First-principles data

crystal	space group	system	functional	calculated band gap [eV]
hexagonal Laves phase ReBe₂	-	-	TASK	0.00
Eu3Sb4S9	Pnma	-	r2SCANh	0.26
Ni3C	P6322	-	DFT (r2SCAN)	0.00
Fe₃Ti₂S₄	Cm	-	DFT-PBEsol	0.00
ZrCa₃Si₂O₉	P2₁/c	-	hybrid DFT (HSE06)	6.33
Cs₂Te₃	Cmc2₁	-	HSEsol	1.17
IrMo₂V₅	I4/mmm	-	DFT (r2SCAN)	0.00
Al₈P₇As	F4̄3m	on the lattice of Ga8P7As	HISS	2.41